Simulation summary

We ran r2SCAN meta-GGA on the (010) face of calcium indium nitride (Ca3InN3) (Cmcm, no. 63) (top layer In, then Ca2N3) and found that its surface energy is 0.73 J/m^2.

When RuPSe(010) (P2_1/c, no. 14) (11.8 Å film) is calculated with rev-vdW-DF2 (remark: doubtful: it includes the strain energy of another functional's geometry), the surface energy is 1.46 J/m^2.

When the (001) surface of Mn4CuS8 (F-43m) (4.6 Å film) is calculated with PET-OMat-S (machine-learned potential) (remark: not the ground state), the surface energy is 0.37 J/m^2.

We ran r2SCAN+U on the (110) face of CuGeO3 (copper germanate) (P2_1/c, no. 14) and found that its surface energy is 0.95 J/m^2.

When the (10-11) face of lithium molybdenum telluride (Li2Mo3Te4) (R3, no. 146) is calculated with r2SCAN+rVV10 (remark: perhaps lowered by a distortion), the surface energy is 0.48 J/m^2.

When the (111) face of Zr-Sn compound Zr3Sn (Pm-3m, no. 221) is calculated with r2SCAN meta-GGA, the surface energy is 1.45 J/m^2.

We ran DFT (PBEsol) on the (001) face of nickel bismuth oxide (NiBi2O6) (P4_2/mnm, no. 136) (14.7 Å film) and found that its surface energy is 1.05 J/m^2.

We ran r2SCAN meta-GGA on the (101) surface of LaNi2Si2 (I4/mmm) (ending in Si over Ni) and found that its surface energy is 1.44 J/m^2.

When the (11-20) face of Ru-Ni compound RuNi (P3m1, no. 156) (5.2 Å film) is calculated with MACE-MPA-0 (machine-learned potential), the surface energy is 2.58 J/m^2.

When the (0001) surface of delta-WN (P-6m2) is calculated with r2SCAN meta-GGA, the surface energy is 0.06 J/m^2.

We ran r2SCAN meta-GGA on the (110) face of platinum gallium germanide (Pt3Ga3Ge4) (Im-3m, no. 229) and found that its surface energy is 0.80 J/m^2.

When the (22-1) face of petedunnite (CaZnSi2O6) is calculated with r2SCAN meta-GGA, the surface energy is 1.13 J/m^2.